Calculated properties

orthorhombic CrSmO3 [Pnma], for T = 300 K
functional: r2SCAN+U
lattice thermal conductivity within one 100 nm grain (a): 4.8 W/(m K)
lattice thermal conductivity within one 100 nm grain (b): 5.1 W/(m K)
lattice thermal conductivity within one 100 nm grain (c): 4.8 W/(m K)

monoclinic SrCu2Te2O6Cl2 [P21], for T = 600 K
functional: r2SCAN
lattice thermal conductivity within one 100 nm grain (a): 0.88 W/(m K)
lattice thermal conductivity within one 100 nm grain (b): 0.82 W/(m K)
lattice thermal conductivity within one 100 nm grain (c): 0.88 W/(m K)

MnScAlS4 [Imma], at 600 K
functional: r2SCAN
lattice thermal conductivity within one 100 nm grain (a): 1.9 W/(m K)
lattice thermal conductivity within one 100 nm grain (b): 2.3 W/(m K)
lattice thermal conductivity within one 100 nm grain (c): 1.9 W/(m K)

monoclinic Ta2MnS6 [C2/m], for T = 600 K
functional: r2SCAN+rVV10
lattice thermal conductivity within one 100 nm grain (a): 0.71 W/(m K)
lattice thermal conductivity within one 100 nm grain (b): 9.3 W/(m K)
lattice thermal conductivity within one 100 nm grain (c): 2.8 W/(m K)